Simulation summary

Cs2LiTlCl6 (space group Fm-3m); r2SCAN+D4; conventional cell volume (40 atoms): 1122 Å³; volume per atom: 28.04 Å³
Pd8SnGe (palladium tin germanide) (space group C2/m, #12); GGA-PBEsol; volume of the unit cell: 325.9 Å³; number of formula units Z: 2
CdAs (cadmium arsenide) (space group Pbca, #61); GGA-PBE; unit cell volume: 396.1 Å³; number of formula units Z: 8; volume per atom: 24.75 Å³
Mg3ZnSn2O8 (magnesium zinc tin oxide) (space group R-3m, #166); MACE-MPA-0 (machine-learned potential); cell volume (hexagonal axes, 42 atoms): 491.5 Å³
Y2HfIrSi2 (yttrium hafnium iridium silicide) (space group P-4m2, #115); SevenNet-0 (machine-learned potential); unit-cell volume (6 atoms): 122.0 Å³
perovskite F3MnNa; GGA-PBEsol; unit cell volume: 251.0 Å³; number of formula units Z: 4
FLiSrTe (space group P4/nmm, #129); GGA-PBEsol; unit cell volume: 171.3 Å³; number of formula units Z: 2; volume per atom: 21.42 Å³
Hf2S3Se3Ti (space group P3m1, #156); MACE-MPA-0+D3(BJ) (machine-learned potential); cell volume V: 195.9 Å³; number of formula units Z: 1; volume per atom: 21.77 Å³
SnBiAs (space group C2/m); r2SCAN+rVV10; unit cell volume (12 atoms): 344.4 Å³
Na4Ni3MnO8 (sodium nickel manganese oxide) (space group R-3m, #166); r²SCAN; cell volume (hexagonal axes, Z = 3): 473.3 Å³
Bi4GeS8Sn (space group C2/m, #12); rVV10; volume of the conventional unit cell: 724.6 Å³; number of formula units Z: 2
CdHgZn2Se4 (cadmium mercury zinc selenide) (space group Pm, #6); GGA-PBE; volume of the conventional unit cell: 214.0 Å³; number of formula units Z: 1